Zr₂HfCN₂ (space group I4/mmm) / DFT-LDA / conventional cell volume (12 atoms): 140.8 Å³ / volume per atom: 11.73 Å³
Ca₂Pd₃PtGa₄ (space group P4̄m2) / r2SCAN meta-GGA / volume of the unit cell: 186.3 Å³ / number of formula units Z: 1
Rb3SbTe3 (space group P213) / r2SCAN+rVV10 / unit-cell volume: 1220 Å³ / number of atoms in the cell: 28
Tc₃C₂ (space group Cmcm) / r2SCAN meta-GGA / conventional cell volume: 216.6 Å³ / number of formula units Z: 4
Zn2MoO4(TeO3) (space group P21) / HSE06 hybrid DFT / cell volume V: 321.2 Å³ / number of formula units Z: 2 / volume per atom: 14.60 Å³
Al (space group I4/mmm) / PET-MAD-S 1.6 (machine-learned potential) / unit cell volume: 32.97 Å³ / number of atoms in the cell: 2
BaSiGe (space group Amm2) / r2SCAN meta-GGA / volume of the conventional unit cell: 163.2 Å³ / number of formula units Z: 2 / volume per atom: 27.20 Å³
SnGe₂SiO₈ (space group P2/m) / DFT (PBEsol) / conventional cell volume (12 atoms): 116.2 Å³ / volume per atom: 9.687 Å³
SrGd2Fe2O7 (space group I4/mmm) / r2SCAN+U / unit cell volume (Z = 2): 307.2 Å³
BaZrSe₃ (space group Pnma) / r2SCAN meta-GGA / volume of the conventional unit cell: 558.3 Å³ / number of atoms in the cell: 20
Fe₃Co₂Ni (space group Cmmm) / MACE-MPA-0 (machine-learned potential) (remark: doubtful: it relaxed to a cell whose proportions differ from the given one's by over 8%) / unit cell volume: 140.2 Å³ / number of atoms in the cell: 12 / volume per atom: 11.68 Å³
CdHg₄Se₃Te₂ (space group Cm) / Stillinger-Weber (force field) / cell volume: 605.8 Å³ / number of formula units Z: 2
Pb3LaSe4 (space group Cmmm) / r2SCAN meta-GGA / unit-cell volume (Z = 2): 478.6 Å³
Mn₂OsVO₆ (space group P1) / r2SCAN+U / unit cell volume: 110.0 Å³ / number of atoms in the cell: 10 / volume per atom: 11.00 Å³
SiGe7 (space group P3m1) / SCAN / unit-cell volume: 180.0 Å³ / number of formula units Z: 1
Na₂GeBrCl₃ (space group Amm2) / HISS / volume of the unit cell: 370.5 Å³ / number of atoms in the cell: 14
In₄GeBi₂S (space group I4̄2m) / mBEEF / cell volume V: 529.2 Å³ / number of atoms in the cell: 16
Ga₂Al₂P₃As (space group P3m1) / r2SCAN+SOC / unit-cell volume: 168.0 Å³ / number of formula units Z: 1
VIr₃ (space group I4/mmm) / HSE06 hybrid DFT / cell volume V: 109.2 Å³ / number of atoms in the cell: 8 / volume per atom: 13.65 Å³
Ni5V2O8 (space group Immm) / r2SCAN+U / unit-cell volume (Z = 2): 291.9 Å³ / volume per atom: 9.730 Å³
Ba₃Mg₂As₄ (space group C2/m) / HSE06 hybrid DFT / unit-cell volume (18 atoms): 532.1 Å³
C2N4O4S3 (space group C2/c) / rVV10 / unit cell volume (52 atoms): 772.0 Å³
Cd₄MgSe₅ (space group I4̄m2) / r2SCAN meta-GGA / unit cell volume: 566.2 Å³ / number of formula units Z: 2
Y₆In₃O₂ (space group I4/mmm) / r2SCAN+rVV10 / unit cell volume: 535.3 Å³ / number of formula units Z: 2
La₃Ga₂Sn₂ (space group Immm) / r2SCAN meta-GGA / unit cell volume (Z = 2): 400.8 Å³ / volume per atom: 28.63 Å³
In₂Al₂P₃As (space group P4̄m2) / r2SCAN meta-GGA / volume of the conventional unit cell: 188.7 Å³ / number of formula units Z: 1 / volume per atom: 23.59 Å³
HfPd2 (space group I4/mmm) / DFT-LDA / conventional cell volume (6 atoms): 95.11 Å³
WMoBeB (space group Amm2) / r2SCAN meta-GGA / volume of the conventional unit cell (Z = 2): 86.32 Å³ / volume per atom: 10.79 Å³
ScCl₃ (space group R3̄) / PET-OMat (a learned potential that was trained on PBE), at its own relaxed structure and not DFT's / unit cell volume (hexagonal axes): 731.5 Å³ / number of atoms in the cell: 24
2H-SnS₂ (space group P3̄m1) / HSE06+D3(BJ) / unit cell volume (3 atoms): 64.99 Å³
NaLaPtSn (space group F4̄3m) / DFT (PBE) / volume of the unit cell: 361.1 Å³ / number of atoms in the cell: 16 / volume per atom: 22.57 Å³
NbSiC₂ (space group P3m1) / DFT (PBE) / unit cell volume (Z = 2): 98.88 Å³